{"formula": "rhombohedral ThOI2", "sg": "R3m, No. 160", "xc": "SevenNet-l3i5+D3(BJ) (machine-learned potential)", "lowest optical phonon at the zone centre (negative if imaginary) [cm⁻¹]": 61.13}
{"formula": "monoclinic SrYO4", "sg": "Cm, No. 8", "xc": "r²SCAN", "remark": "doubtful: a missing or small moment may come from starting with too little spin, or none", "lowest optical phonon at the zone centre (negative if imaginary) [cm⁻¹]": 101.1}
{"formula": "monoclinic Zr2CoNi", "sg": "P2_1/m, No. 11", "xc": "r²SCAN", "lowest optical phonon at the zone centre (negative if imaginary) [cm⁻¹]": 91.38}
{"formula": "rhombohedral In7P5Sb2", "sg": "R3m, No. 160", "xc": "r²SCAN", "lowest optical phonon at the zone centre (negative if imaginary) [cm⁻¹]": 23.89, "mean lattice thermal conductivity at 300 K [W/(m K)]": 13.01, "lattice thermal conductivity across the c axis at 300 K [W/(m K)]": 14.52, "lattice thermal conductivity along the c axis at 300 K [W/(m K)]": 9.991, "mean lattice thermal conductivity at 300 K with a single isotope of each element [W/(m K)]": 13.06}